Computed values

tetragonal TcIrSn₄ in P4/mmm | PBE | total magnetic moment per atom: 0.00 μ_B/atom